formula	symmetry	case	method	result
AlHg₂AgTe₄	#121	temperature: 300	Boltzmann equation in r2SCAN+rVV10	Tr(κL)/3 at 300 K from DFT (r2SCAN) and the Boltzmann transport equation 0.58 W m-1 K-1; lattice contribution to the thermal conductivity along the least conducting axis at 300 K, calculated by solving the BTE with the r²SCAN functional 0.46 W m-1 K-1; ratio of maximum to minimum directional lattice thermal conductivity at 300 K from the Boltzmann transport equation with the r2SCAN functional 1.40; mean phonon Γ/ω at 300 K (r2SCAN BTE) 7.35 %; proportion of κL due to wave-like phonon tunnelling at 300 K (Boltzmann equation, r2SCAN) 16.56 %
AlSiP	#160	-	Boltzmann equation in r2SCAN	Tr(κL)/3 at 300 K from DFT (r2SCAN) and the Boltzmann transport equation 82.89 W m-1 K-1; lattice contribution to the thermal conductivity along the least conducting axis at 300 K, calculated by solving the BTE with the r²SCAN functional 68.78 W m-1 K-1; ratio of maximum to minimum directional lattice thermal conductivity at 300 K from the Boltzmann transport equation with the r2SCAN functional 1.31; mean phonon Γ/ω at 300 K (r2SCAN BTE) 0.30 %; proportion of κL due to wave-like phonon tunnelling at 300 K (Boltzmann equation, r2SCAN) 0.12 %
VCuLi₂Se₄	#111	temperature: 300	Boltzmann equation in r2SCAN	Tr(κL)/3 at 300 K from DFT (r2SCAN) and the Boltzmann transport equation 3.78 W m-1 K-1; lattice thermal conductivity along the least conductive direction at 300 K (r2SCAN) 2.11 W m-1 K-1; r2SCAN anisotropy ratio (max/min) of the lattice thermal conductivity κL at 300 K 3.4; mean relative phonon linewidth at 300 K (r2SCAN) 2.5 %; proportion of κL due to wave-like phonon tunnelling at 300 K (Boltzmann equation, r2SCAN) 2.21 %
Pb4Al6O12Te	I-43m	temperature: 300	Boltzmann equation in r2SCAN	Tr(κL)/3 at 300 K from DFT (r2SCAN) and the Boltzmann transport equation 1.35 W m-1 K-1; lattice contribution to the thermal conductivity along the least conducting axis at 300 K, calculated by solving the BTE with the r²SCAN functional 1.35 W m-1 K-1; ratio of maximum to minimum directional lattice thermal conductivity at 300 K from the Boltzmann transport equation with the r2SCAN functional 1.00; mean relative phonon linewidth at 300 K (r2SCAN) 4.8 %
CoBO₃	#167	temperature: 300	Boltzmann equation in r2SCAN	Tr(κL)/3 at 300 K from DFT (r2SCAN) and the Boltzmann transport equation 68.54 W m-1 K-1; lattice thermal conductivity along the least conductive direction at 300 K (r2SCAN) 64.6 W m-1 K-1; ratio of maximum to minimum directional lattice thermal conductivity at 300 K from the Boltzmann transport equation with the r2SCAN functional 1.09; mean phonon Γ/ω at 300 K (r2SCAN BTE) 0.45 %; proportion of κL due to wave-like phonon tunnelling at 300 K (Boltzmann equation, r2SCAN) 0.49 %
GaBe₂F₇	#148	temperature: 300, grain: 20	Boltzmann equation in r2SCAN	Tr(κL)/3 at 300 K from DFT (r2SCAN) and the Boltzmann transport equation 4.29 W m-1 K-1; lattice contribution to the thermal conductivity along the least conducting axis at 300 K, calculated by solving the BTE with the r²SCAN functional 4.11 W m-1 K-1; ratio of maximum to minimum directional lattice thermal conductivity at 300 K from the Boltzmann transport equation with the r2SCAN functional 1.07; mean phonon Γ/ω at 300 K (r2SCAN BTE) 2.78 %; proportion of κL due to wave-like phonon tunnelling at 300 K (Boltzmann equation, r2SCAN) 8.20 %; average lattice thermal conductivity at 300 K for a grain size of 20 nm (r2SCAN) 2.6 W m-1 K-1